First-principles data

BaN2H4 (#141) by r2SCAN -> distance to the next valence band 0.00 eV